Calculated properties

At the r2SCAN shifted to the HSE06 gap level, MgZnTi2O6 (magnesium zinc titanium oxide) (C2/c, no. 15) shows a refractive index (589 nm, 35° from c) of 1.96, a n (E ∥ b, λ = 589 nm) of 2.03 and a n(589 nm) at 46° from the a axis of 2.09.

At the DFT (r2SCAN) level, MnNiPdAu intermetallic (I-4m2, no. 119) shows a D(EF) with spin-orbit interaction of 0.99 per eV per atom.